First-principles data

formula	symmetry	method	remark	result
V$_{4}$NaO$_{5}$	Cm, No. 8	r2SCAN+U	-	net magnetic moment 0.00 μB per formula unit
BSe	C2/m, No. 12	HSE06+D3	-	total spin moment 0.00 μB/formula unit
CuFrF$_{3}$	C222$_{1}$, No. 20	r2SCAN meta-GGA	-	net magnetic moment 0.00 μB per formula unit
Cu$_{4}$NaS$_{4}$	P-3m1, No. 164	DFT (PBEsol)	-	total magnetic moment 0.00 μB per formula unit
Co2Si	P-62m	rMS-RPBEl	-	total spin moment 2.01 μB/formula unit
AgS3I	Pmna	r2SCAN+rVV10	-	total spin moment 0.00 μB per formula unit
FeBa$_{2}$O$_{3}$	Immm, No. 71	r2SCAN meta-GGA	other calculations of this phase find no net moment	magnetic moment per formula unit 3.97 μB
Mn4FeGa5	P4/mmm	r2SCAN meta-GGA	-	total magnetization per formula unit 0.00 μB
LaSbTe	P4/nmm, No. 129	r2SCAN meta-GGA	-	net moment per formula unit 0.00 μB
UCrO$_{4}$	Pbcn, No. 60	r2SCAN+U	-	net magnetic moment 4.00 μB/formula unit
LiYCu2Sb2	P-3m1	r2SCAN meta-GGA	-	total magnetic moment 0.00 μB/formula unit
CoMoSi	F-43m, No. 216	WC	-	total magnetic moment 0.38 μB/formula unit
Nb3Te4	P63/m	r2SCAN meta-GGA	-	net magnetic moment 0.00 μB per formula unit
Ba2IrPdO6	Fm-3m	HSE06 hybrid DFT	not the ground state	magnetic moment per formula unit 5.0 μB
Zr$_{2}$Hf$_{3}$N$_{4}$	C2/m, No. 12	r2SCAN meta-GGA	-	total spin moment 0.00 μB per formula unit
Au$_{3}$Th$_{7}$	P6$_{3}$mc, No. 186	r2SCAN meta-GGA	-	M$_{tot}$ 0.00 μB per formula unit